DFT results

Cr2TeO6 in P42/mnm | r2SCAN+U, Reuss's bound at 300 K | r2SCAN+U Reuss bulk modulus BR at 300 K 212.2 GPa